DFT results

Within LDA, tetragonal AgLaMgSi2 (space group I-4m2) is found to have a unit cell volume of 192.4 Å³ and a number of atoms in the cell of 10.
BeMnO2 (space group Pna21) was studied in r²SCAN+U, where its unit cell volume equals 152.8 Å³ and its number of formula units Z equals 4.
Within PET-OMat-S (machine-learned potential), PdCo3 (space group R-3m) is found to have a unit cell volume (hexagonal axes) of 146.1 Å³, a number of atoms in the cell of 12 and a volume per atom of 12.17 Å³.
Within PET-MAD-S 1.6 (machine-learned potential), Rh6Al6Si2Ge (space group R-3) is found to have a unit cell volume (hexagonal axes) of 671.1 Å³ and a number of atoms in the cell of 45.
tetragonal RbNdSiC4N8 (space group I-4) was studied in r2SCAN, where its unit cell volume (30 atoms) equals 485.4 Å³.
Within LDA, Zr2Ir2BiSb (space group P-4m2) is found to have a unit cell volume of 126.3 Å³, a number of formula units Z of 1 and a volume per atom of 21.05 Å³.
rhombohedral In2Fe3 (space group R-3m) was studied in PBEsol, where its unit cell volume (hexagonal axes) equals 457.4 Å³ and its number of atoms in the cell equals 30.
rock salt vanadium mononitride was studied in PET-OMat-S (machine-learned potential), where its unit cell volume equals 70.22 Å³ and its number of formula units Z equals 4.
cubic GaLa2Ge (space group Fm-3m) was studied in AM05, where its unit cell volume (16 atoms) equals 415.5 Å³.
Within PET-OMat-S+D3(BJ) (machine-learned potential), tetragonal silicon diselenide (space group I-42d) is found to have a unit cell volume of 302.8 Å³, a number of formula units Z of 4 and a volume per atom of 25.23 Å³.
Within r²SCAN+D3(BJ), rhombohedral ZnCd4S4Te (space group R3m) is found to have a unit cell volume (hexagonal axes) of 765.6 Å³, a number of atoms in the cell of 30 and a volume per atom of 25.52 Å³.
triclinic Pd7CoSi8 (space group P-1) was studied in r2SCAN, where its unit cell volume equals 458.9 Å³ and its number of formula units Z equals 2.
Within r2SCAN, tetragonal HgCuAgGeTe4 (space group I-4) is found to have a unit cell volume (Z = 2) of 486.1 Å³ and a volume per atom of 30.38 Å³.
rhombohedral SnCSi6 (space group R3m) was studied in revPBE, where its unit cell volume (hexagonal axes) equals 465.3 Å³ and its number of formula units Z equals 3.
tetragonal SnHf2SiO8 (space group I-4m2) was studied in MACE-MPA-0+D3(BJ) (machine-learned potential), where its unit cell volume equals 290.6 Å³ and its number of formula units Z equals 2.
Within HSE06, rhombohedral BFO is found to have a unit cell volume (hexagonal axes) of 376.6 Å³, a number of formula units Z of 6 and a volume per atom of 12.55 Å³.